Simulation summary

crystal, symmetry, case, theory, remark, formation energy for EF in the middle of the band gap [eV]
pyrochlore Sc2Si2O7, Fd-3m, "P on Si's site, in the growth that favours it most", r2SCAN with HSE06 band edges, further charges may be stable, 0.88
Ca2BiGaO6, P2_1/c, "Ga-on-Bi antisite, in equilibrium with the host's decomposition products", r2SCAN with HSE06 band edges, -, 2.07
BiPO4, P2_1/m, "Sn incorporated on the Bi sublattice, growth conditions giving the lowest defect formation energy", r2SCAN with HSE06 band edges, further charges may be stable, 1.07
C20H4F10O6, P2_1/c, "missing F atom, Wyck. 4e, frac. coords 0.1 0.03 0.67, defect's lowest-energy growth limit", r2SCAN+rVV10 with HSE06 band edges, -, 0.46
InAl7N8, Cm, "N vacancy, site 4b at 0.03 0.27 0.19, in equilibrium with the phases into which the crystal would decompose", r2SCAN with HSE06 band edges, further charges may be stable, 2.86
Hf7ZrO16, P1, "Er incorporated on the Zr sublattice, growth conditions giving the lowest defect formation energy", r2SCAN with HSE06 band edges, -, -0.52
perovskite YGaO3, -, "H at an interstitial site, growth conditions giving the lowest defect formation energy", r2SCAN with HSE06 band edges, -, 1.19
α-YSF, P4/nmm, "interstitial S, in the growth that favours it most", r2SCAN with HSE06 band edges, further charges may be stable, 3.78